When wurtzite GaN (P63mc) (at 6 GPa) is calculated with PBEsol, the change in volume is -2.898 %.
We ran PBEsol on wurtzite InN (P63mc) (at 4.5 GPa) and found that its change in volume is -3.029 %.